Computed values

Crystal & Space group & Method & Remark & Result \\
\hline
Zr2CB & P4mm & PBEsol & - & unit-cell volume 161.7 Å³; number of atoms in the cell 12; volume per atom 13.47 Å³ \\
Al1 Ca1 O1 Sc2 & #123 & AM05 & - & volume of the conventional unit cell (Z = 1) 90.20 Å³ \\
C5 Si5 Sn6 & #156 & PBEsol & - & volume of the unit cell 288.5 Å³; number of atoms in the cell 16; volume per atom 18.03 Å³ \\
rock-salt YbTe & - & PBE & - & unit-cell volume 249.0 Å³; number of formula units Z 4 \\
Ti2CuAl3 & Pm & PET-OMat-S (machine-learned potential) & - & unit cell volume 93.65 Å³; number of atoms in the cell 6; volume per atom 15.61 Å³ \\
Ge13 Os4 Sm3 & #223 & r2SCAN & - & cell volume V (Z = 2) 748.8 Å³ \\
In1 O6 Y3 & #148 & r2SCAN+rVV10 & - & cell volume V (hexagonal axes, Z = 6) 861.6 Å³ \\
Ag1 Al1 & #63 & PET-MAD-S 1.6 (machine-learned potential) & - & cell volume 133.7 Å³; number of atoms in the cell 8; volume per atom 16.71 Å³ \\
Hg2 Mg1 Te5 Zn2 & #20 & r2SCAN & - & unit-cell volume 1291 Å³; number of formula units Z 4 \\
Mo2 V1 & #139 & LDA & - & cell volume 85.33 Å³; number of atoms in the cell 6 \\
ordered Sn0.5Si2.5Pb & #8 & PBEsol & - & unit cell volume 416.7 Å³; number of atoms in the cell 16 \\
N4 W1 Zn3 & #121 & r2SCAN & - & unit-cell volume 194.1 Å³; number of atoms in the cell 16 \\
Cu1 W1 & #123 & LDA & - & volume of the conventional unit cell (2 atoms) 26.63 Å³ \\
MgVB4 & Immm & r2SCAN & - & volume of the unit cell (12 atoms) 103.3 Å³ \\
Al1 In2 N1 Sb2 & #119 & rSCAN & - & unit cell volume (12 atoms) 308.0 Å³ \\
Fe1 Ga1 Mo1 & #107 & PBEsol & doubtful & cell volume (6 atoms) 77.07 Å³ \\
Ge1 In1 N2 Zr4 & #187 & r2SCAN & - & cell volume V 133.4 Å³; number of atoms in the cell 8; volume per atom 16.67 Å³ \\
Ba2 H6 Pt1 & #64 & PET-MAD-S 1.6 (machine-learned potential) & - & conventional cell volume (36 atoms) 516.6 Å³ \\
Cu2 Hg1 Se3 Sn1 Te1 & #8 & r2SCAN+rVV10 & - & unit-cell volume (Z = 2) 409.6 Å³; volume per atom 25.60 Å³ \\
CdHgOTe & P-4 & r2SCAN & - & conventional cell volume 393.4 Å³; number of formula units Z 4; volume per atom 24.59 Å³ \\
Co4 Pt1 Ti5 & #123 & EAM (force field) & doubtful: it relaxed to a cell whose proportions differ from the given one's by over 8% & unit cell volume (10 atoms) 145.5 Å³ \\
Co4 Ga1 Si3 Sr2 & #99 & PBEsol & - & unit cell volume (10 atoms) 162.3 Å³ \\
F3 In4 N3 & #5 & PET-MAD-S 1.6 (machine-learned potential) & - & volume of the conventional unit cell 280.1 Å³; number of formula units Z 2 \\
AgAl2S4 & P-42m & LDA & - & unit-cell volume 143.5 Å³; number of atoms in the cell 7; volume per atom 20.50 Å³ \\
Al2 In3 N6 Sc1 & #12 & PET-MAD-S 1.6 (machine-learned potential) & - & unit-cell volume (Z = 2) 261.7 Å³ \\
K2 O12 Pu1 W3 & #166 & r2SCAN+U & - & cell volume V (hexagonal axes) 877.5 Å³; number of atoms in the cell 54; volume per atom 16.25 Å³ \\
Cr1 Nb1 O4 & #109 & r2SCAN & - & cell volume V 260.6 Å³; number of atoms in the cell 24 \\
Ga1 In1 O4 Zn1 & #160 & SevenNet-0 (machine-learned potential) & - & unit cell volume (hexagonal axes, 21 atoms) 255.3 Å³ \\
Y2CuInC & P4/mmm & SevenNet-0 (machine-learned potential) & - & cell volume (5 atoms) 102.3 Å³ \\
Ni2 Si2 Y1 & #139 & r2SCAN & - & unit-cell volume 147.9 Å³; number of atoms in the cell 10 \\
Al1 As4 Ga1 In1 Sc1 & #6 & r2SCAN & - & volume of the conventional unit cell 204.7 Å³; number of atoms in the cell 8 \\
CsNdO2 & P63/mmc & r2SCAN & - & volume of the conventional unit cell 161.9 Å³; number of atoms in the cell 8 \\